First-principles data

alpha-dibismuth triselenide
functional: revPBE+D3
longitudinal velocity of sound: 3.19 km s⁻¹
transverse elastic wave velocity: 1.86 km s⁻¹
Debye temperature (Θ_D): 195 K
expt.: Debye temperature 182 K (0 K)

amorphous Si-Zr-B-O-N (cation ratio Si:Zr:B = 56:23:21, N/(N+O) = 0.4)
functional: r²SCAN+rVV10
remark: a learned potential made the glass
longitudinal sound velocity v_l: 6.58 km s⁻¹
transverse acoustic velocity: 3.71 km s⁻¹

amorphous Si82B18 oxynitride with 31% N
functional: r²SCAN+rVV10
remark: a learned potential made the glass
longitudinal sound velocity v_l: 7.09 km s⁻¹
transverse acoustic velocity: 4.20 km s⁻¹

layered LiVO2 (R-3m)
functional: BEEF-vdW
longitudinal velocity of sound: 7.39 km s⁻¹
transverse elastic wave velocity: 4.33 km s⁻¹
Debye temperature (Θ_D): 681 K

amorphous Si54Mg27B10Ca9 oxynitride with 23% N
functional: r²SCAN+rVV10
remark: a learned potential made the glass
longitudinal sound velocity v_l: 6.84 km s⁻¹
transverse acoustic velocity: 3.81 km s⁻¹

amorphous Si-Ca-B-O-N (cation ratio Si:Ca:B = 51:39:10, N/(N+O) = 0.18)
functional: r²SCAN+rVV10
remark: a learned potential made the glass
longitudinal sound velocity v_l: 6.06 km s⁻¹
transverse acoustic velocity: 3.29 km s⁻¹

amorphous B58Si18Y18Zn6 oxide
functional: r²SCAN+rVV10
remark: a learned potential made the glass
longitudinal sound velocity v_l: 5.25 km s⁻¹
transverse acoustic velocity: 2.81 km s⁻¹

bromellite (beryllium monoxide)
functional: DFT (r2SCAN)
longitudinal velocity of sound: 12.2 km s⁻¹
transverse elastic wave velocity: 7.42 km s⁻¹
Debye temperature (Θ_D): 1283 K
expt.: longitudinal speed of sound 11636 m/s (ceramic, 99.5% pure, density 2.86 g/cm3, goniometric acoustic velocity), transverse speed of sound 7.03 km/s (ceramic, Thermalox grade, sample density 2.84 g/cm3), Debye temperature 1173 K (approximate)